{"compound": "rhombohedral Ag2 H2 Li3", "space_group": "R-3m", "method": "vdW-DF3-opt2", "unit cell volume (hexagonal axes) [Å³]": 244.0, "number of atoms in the cell": 21}
{"compound": "wurtzite AlSb", "space_group": "P63mc", "method": "PBEsol", "unit cell volume (Z = 2) [Å³]": 117.3, "volume per atom [Å³]": 29.33}